DFT results

HSE06 gives the point defect Hᵢ in tetragonal beta-Bi₂O₃ a transition level above valence band (+1/0) of 2.68 eV and a transition level below conduction band (+1/0) of 0.00 eV. r²SCAN+rVV10 gives Al₄Na₃KSe₆ (C2/m) an energy above hull of 14 meV/atom, a cohesive energy of 3.67 eV/atom and a density of 3.31 g/cm³. PBEsol with spin–orbit coupling predicts that ordered Ta₀.₅Nb₀.₅Pt (Cmmm) has a plasma energy (a) of 6.3 eV, a plasma energy (b) of 6.0 eV and a plasma energy (c) of 6.5 eV. r2SCAN gives ErInO3 (P63cm) a volume of 14 Å³/atom. r²SCAN with HSE06 band edges predicts that the point defect Mn_{Zn} in kesterite ZnAg₂GeSe₄ (under the most favorable growth conditions for the defect) (remark: further charges may be stable) has a formation energy with Fermi level at valence band top (charge -1) of 1.70 eV. r2SCAN gives K₃NaSe₂O₆ (P3̄m1) an elastic constant (C11) of 68.2 GPa, an elastic constant (C12) of 24.4 GPa, an elastic constant (C13) of 17.7 GPa, an elastic constant (C33) of 49.3 GPa, an elastic constant (C44) of 11.0 GPa and an elastic constant (C14) of 1.6 GPa. PET-OMAD-S (machine-learned potential) predicts that RuMoW₂ (Fm3̄m) has an energy of formation of 0.2 eV/atom. r²SCAN+U gives NiLaPoO₆ (C2) a mean Bader basin volume (La) of 19.4 Å³, a mean Bader basin volume (Ni) of 7.5 Å³, a mean Bader basin volume (Po) of 11.8 Å³ and a mean Bader basin volume (O) of 14.4 Å³. r²SCAN+rVV10 gives C9H14AgN3O5 (P-1) a mean Bader basin volume (Ag) of 22.0 Å³, a mean Bader basin volume (C) of 9.1 Å³, a mean Bader basin volume (O) of 16.2 Å³, a mean Bader basin volume (N) of 10.8 Å³ and a mean Bader basin volume (H) of 4.7 Å³. PBEsol predicts that HfTa₂C₃ (Immm) (remark: without LO-TO splitting) has a top optical phonon of 651 cm-1. r²SCAN+rVV10 predicts that C₁₀H₁₆Cl₅Cu₃N₄Se₂ (C2/c) has a field gradient Vzz (Se) of -65.9 ×10²¹ V/m² and a field gradient's asymmetry (Se) of 0.30. r²SCAN+U predicts that HfCuF₆ (C2/m) has an electrons per atom (filled shells, Cu 3d) of 9.0, a band centre from the valence band top (filled shells, Cu 3d) of -2.77 eV, an electrons per atom (filled shells, Hf 5d) of 1.4, a band centre from the valence band top (filled shells, Hf 5d) of -3.76 eV, an electrons per atom (filled shells, F 2p) of 5.6 and a band centre from the valence band top (filled shells, F 2p) of -2.91 eV.